Calculated properties

crystal & space group & functional & result \\
\hline
tetragonal Zr2Cu2Ag2InAl & P-4m2, No. 115 & r2SCAN meta-GGA & cell volume V (8 atoms) 137.5 Å³; volume per atom 17.19 Å³ \\
monoclinic Sn2GeO4 & P2_1, No. 4 & r²SCAN+rVV10 & cell volume V 420.3 Å³; number of formula units Z 4; volume per atom 15.01 Å³ \\
orthorhombic Au2ZnGeS4 & Pmn2_1, No. 31 & r2SCAN meta-GGA & cell volume V (Z = 2) 349.4 Å³; volume per atom 21.84 Å³ \\
trigonal AlBN2 & P3m1, No. 156 & DFT (PBEsol) & cell volume V 65.96 Å³; number of atoms in the cell 8; volume per atom 8.245 Å³ \\